pyrochlore yttrium ruthenate | HSE06 | calculated bandgap energy 1.58 eV
amorphous silicon-arsenic-tellurium-sulfur (26 at.% Si, 14 at.% As, 48 at.% Te and 12 at.% S) | r2SCAN+rVV10 (remark: a learned potential made the glass; its conductivities tend to be high) | Cahill-Pohl lower limit to the thermal conductivity at 300 K 0.25 W/mK | high-temperature minimum thermal conductivity (Cahill model) 0.26 W/mK | longitudinal elastic wave speed 2.27 km/s | transverse sound velocity 1.26 km/s
SrSn₂Se₄ (space group I222, orthorhombic) | r2SCAN+rVV10 | hull distance 116 meV atom⁻¹ | cohesive energy per atom 3.70 eV/atom | crystal density 5.17 g/cm^3 | formation energy with SOC -0.888 eV/atom; vs measured: SrSn2Se4 (orthorhombic): density = 5.245 g/cm³ (X-ray density)
beta-indium(II) selenide, Br interstitial | a hydrogen-like model (on r2SCAN+rVV10's band mass) (remark: a hydrogen-like estimate) | donor level below the CBM 0.02 eV | distance of the deepest charge transition level from the closer band edge 0.02 eV
KH₃Se₂O₈ (space group P2₁/c, monoclinic), Li interstitial, reservoirs: phases into which the host would decompose | r2SCAN with HSE06 band edges (remark: further charges may be stable) | defect formation energy of the +1 charge state for EF at the valence band edge -1.65 eV
PuBO₃ (space group P2₁/m, monoclinic) | r2SCAN+U | oxygen 2p occupation number per atom 4.8 | band center ε_2p − E_VBM of occupied O states -4.98 eV
D03 trimanganese silicide, uniaxial ε_[001] = -3.6%, ε⊥ = 0 | HSE06 | total magnetic moment per atom 0.75 Bohr magnetons per atom
wurtzite-derived Mg₂SbN₃, (100) face | r2SCAN | surface energy 1.41 J m-2
FeAmO₃ (space group Pnma, orthorhombic) | r2SCAN+U | hull distance 16 meV atom⁻¹ | crystal density 9.75 g/cm^3 | formation energy with SOC -2.573 eV/atom
Rb₂TbTmTe₄ (space group P2/m, monoclinic) | r2SCAN+rVV10 | effective mass of electrons 0.50 m_e
GdAlO3 perovskite (space group Pnma), at 600 K | r2SCAN | percentage ratio of third-order to harmonic forces under classical thermal sampling 17 | percentage contribution of four-phonon processes to the scattering of heat-carrying phonons 9 | tunnelling contribution as a percentage of thermal conductivity 19
CaSn₂S₃ (space group I4/mmm, tetragonal) | HSE06+SOC | undoped electrical conductivity over relaxation time at 300 K 0.00056 ×10¹⁸ per Ω m s | undoped electrical conductivity over relaxation time at 600 K 0.13 ×10¹⁸ per Ω m s | undoped electrical conductivity over relaxation time at 900 K 0.93 ×10¹⁸ per Ω m s
4H-SiC (space group P63mc), Ga on Si's site, site 2b at 1/3 2/3 0.25, in the growth that favours it most | r2SCAN with HSE06 band edges (remark: further charges may be stable) | defect formation energy E^f for a mid-gap Fermi level 1.18 eV
SrMgInAl₂ (space group Imm2, orthorhombic) | SevenNet-l3i5 (machine-learned potential) | lowest Γ-point phonon frequency excluding acoustic modes (imaginary reported as negative) 73.28 cm-1
YCu3P2 (space group C2/m) | r2SCAN | CIE 1976 lightness 73 | CIE a* 2 | CIELAB b* 3 | chroma in the CIE L*a*b* colour space 3
clathrate-II CsNa₂Si₁₇ | r2SCAN | ε2^inter(0.5 eV) 53 | ε2^inter(0.75 eV) 22 | ε2^inter(1 eV) 10 | ε2^inter(1.25 eV) 3.8 | ε2^inter(1.5 eV) 3.0 | ε2^inter(2 eV) 1.5